First-principles data

| formula | space group | system | functional | result |
|---|---|---|---|---|
| orthorhombic YAl2N3 | No. 36 | at T = 600 K | r²SCAN | phonon thermal conductivity along the a axis 7.4 W/m-K; phonon thermal conductivity along b 8.3 W/m-K; lattice part of the thermal conductivity along c 10 W/m-K |
| monoclinic InSbS4 | No. 10 | at T = 300 K | r2SCAN+rVV10 | κph 7.9 W/m-K; lattice thermal conductivity without isotope scattering 7.9 W/m-K; phonon thermal conductivity for a grain size of 100 nm 4.7 W/m-K; lattice thermal diffusivity 4.8 mm²/s; constant-volume heat capacity 1.64 MJ/(m³ K); specific-heat-weighted anharmonic phonon linewidth in percent of frequency 2.2 |
| rhombohedral CdGa4As4Se | No. 160 | at T = 300 K | r²SCAN | κph 12 W/m-K; lattice thermal conductivity without isotope scattering 12 W/m-K; phonon thermal conductivity for a grain size of 100 nm 6.4 W/m-K; lattice thermal diffusivity 7.1 mm²/s; constant-volume heat capacity 1.63 MJ/(m³ K); specific-heat-weighted anharmonic phonon linewidth in percent of frequency 0.86 |
| aragonite-type strontium carbonate | - | at T = 600 K | r²SCAN | κph 1.8 W/m-K; lattice thermal conductivity without isotope scattering 1.8 W/m-K; lattice thermal diffusivity 0.68 mm²/s; constant-volume heat capacity 2.68 MJ/(m³ K) |
| perovskite sodium uranate(V) | - | at T = 300 K | r2SCAN+U | κph 3.8 W/m-K; lattice thermal conductivity without isotope scattering 3.8 W/m-K; phonon thermal conductivity for a grain size of 100 nm 3.1 W/m-K; lattice thermal diffusivity 1.5 mm²/s; constant-volume heat capacity 2.50 MJ/(m³ K); specific-heat-weighted anharmonic phonon linewidth in percent of frequency 3.7 |
| monoclinic NaLaCoWO6 | No. 4 | at T = 600 K | r2SCAN+U | phonon thermal conductivity along the a axis 1.9 W/m-K; phonon thermal conductivity along b 2.0 W/m-K; lattice part of the thermal conductivity along c 1.6 W/m-K |
| monoclinic MnGa2MoO6 | No. 15 | at T = 600 K | r2SCAN+U | κph 5.1 W/m-K; lattice thermal conductivity without isotope scattering 5.2 W/m-K; phonon thermal conductivity for a grain size of 100 nm 3.6 W/m-K; lattice thermal diffusivity 1.6 mm²/s; constant-volume heat capacity 3.26 MJ/(m³ K); specific-heat-weighted anharmonic phonon linewidth in percent of frequency 3.4 |
| Zn2(SeO3)F2 | Pnma | at 600 K | r²SCAN | phonon thermal conductivity along the a axis 1.7 W/m-K; phonon thermal conductivity along b 2.6 W/m-K; lattice part of the thermal conductivity along c 1.6 W/m-K |
| rhombohedral AgCrTe2 | No. 160 | at T = 300 K | r2SCAN+rVV10 | κph 1.3 W/m-K; lattice thermal conductivity without isotope scattering 1.3 W/m-K; phonon thermal conductivity for a grain size of 100 nm 0.74 W/m-K; lattice thermal diffusivity 0.86 mm²/s; constant-volume heat capacity 1.54 MJ/(m³ K); specific-heat-weighted anharmonic phonon linewidth in percent of frequency 6.3 |
| cubic ordered Mg0.75Zn0.25O | No. 221 | at T = 300 K | r²SCAN | κph 23 W/m-K; lattice thermal conductivity without isotope scattering 24 W/m-K; phonon thermal conductivity for a grain size of 100 nm 11 W/m-K; lattice thermal diffusivity 6.8 mm²/s; constant-volume heat capacity 3.38 MJ/(m³ K); specific-heat-weighted anharmonic phonon linewidth in percent of frequency 1.5 |
| hexagonal Sm3AgSiS7 | No. 173 | at T = 300 K | r²SCAN | κph 2.2 W/m-K; lattice thermal conductivity without isotope scattering 2.3 W/m-K; phonon thermal conductivity for a grain size of 100 nm 1.6 W/m-K; lattice thermal diffusivity 1.3 mm²/s; constant-volume heat capacity 1.74 MJ/(m³ K); specific-heat-weighted anharmonic phonon linewidth in percent of frequency 2.1 |
| NiPt2Se6 | C2/m | at 600 K | r2SCAN+rVV10 | phonon thermal conductivity along the a axis 1.1 W/m-K; phonon thermal conductivity along b 21 W/m-K; lattice part of the thermal conductivity along c 11 W/m-K |
| orthorhombic BaYAgTe2S | No. 63 | at T = 600 K | r2SCAN+rVV10 | κph 0.98 W/m-K; lattice thermal conductivity without isotope scattering 0.98 W/m-K; phonon thermal conductivity for a grain size of 100 nm 0.80 W/m-K; lattice thermal diffusivity 0.69 mm²/s; constant-volume heat capacity 1.42 MJ/(m³ K); specific-heat-weighted anharmonic phonon linewidth in percent of frequency 6.2 |
| trigonal NiRhAsO6 | No. 163 | at T = 600 K | r2SCAN+U | κph 6.4 W/m-K; lattice thermal conductivity without isotope scattering 6.4 W/m-K; phonon thermal conductivity for a grain size of 100 nm 4.8 W/m-K; lattice thermal diffusivity 1.7 mm²/s; constant-volume heat capacity 3.74 MJ/(m³ K); specific-heat-weighted anharmonic phonon linewidth in percent of frequency 2.9 |
| tetragonal Cu2MgSnTe4 | No. 121 | at T = 300 K | r2SCAN+rVV10 | κph 5.9 W/m-K; lattice thermal conductivity without isotope scattering 6.0 W/m-K; phonon thermal conductivity for a grain size of 100 nm 2.9 W/m-K; lattice thermal diffusivity 4.4 mm²/s; constant-volume heat capacity 1.35 MJ/(m³ K); specific-heat-weighted anharmonic phonon linewidth in percent of frequency 1.5 |
| monoclinic Sr6Se5S | No. 12 | at T = 300 K | r2SCAN+rVV10 | κph 9.1 W/m-K; lattice thermal conductivity without isotope scattering 9.3 W/m-K; phonon thermal conductivity for a grain size of 100 nm 5.7 W/m-K; lattice thermal diffusivity 6.8 mm²/s; constant-volume heat capacity 1.34 MJ/(m³ K); specific-heat-weighted anharmonic phonon linewidth in percent of frequency 0.80 |